Calculated properties

Q: What does r2SCAN+rVV10 give for Cs4GeSb2Cl12 [R-3m]?
A: The unit cell volume (hexagonal axes, 57 atoms) is 1782 Å³.

Task: estimate the r²SCAN result for CuGa2Y [R-3m].
Answer: unit cell volume (hexagonal axes) 223.8 Å³ and number of atoms in the cell 12

Q: What does PET-MAD-S 1.6 (machine-learned potential) give for AuPt2Zn6 [C2/m]?
A: The unit cell volume is 261.5 Å³ and the number of atoms in the cell is 18.

Task: estimate the r²SCAN result for Sb10Zn13 [C2].
Answer: unit cell volume (Z = 2) 1079 Å³